First-principles data

C30H14CuF8O4 in P-1 was studied in r2SCAN+rVV10, where its saturation magnetization equals 0.020 T.
Within HSE06 with independent particles, Gd2H4S in R-3m is found to have a HSE06 high-frequency dielectric constant in the independent-particle approximation of 6.46 and an α_HSE06(193 nm) of 115.95 per μm.
Cd2Zn2S3Se in R3m was studied in hybrid DFT (HSE06), where its formation enthalpy equals -0.83 eV per atom.
Within DFT (r2SCAN), the (1 1 1) CaBe(CO3)2 surface in C2 is found to have an E_surf of 0.54 J/m².